Ti2Cr3Pt3 in Pmmm
functional: DFT (r2SCAN)
magnetic moment: 2.29 μB per formula unit

Nb3VCrN5 in R3m
functional: DFT-PBEsol
remark: another spin order may be lower
total magnetic moment per formula unit: 1.82 μB

MnBr2 in C2/m
functional: rev-vdW-DF2
magnetic moment: 0.00 μB/formula unit

MnFe2Co3 in P4/mmm
functional: BLYP
net magnetic moment: 13.69 μB/formula unit

Pd5AuTe in P4/mmm
functional: DFT (r2SCAN)
magnetic moment per formula unit: 0.00 μB

HfV2O6 in C2/m
functional: r²SCANh
remark: the magnetic order is undecided
net magnetic moment: 0.00 μB/formula unit

Bi2Fe4O9 in Pbam
functional: AM05
remark: in its own antiferromagnetic order
magnetic moment: 0.00 μB per formula unit

α-As2Te3 in C2/m
functional: r²SCAN+rVV10
magnetic moment: 0.00 μB per formula unit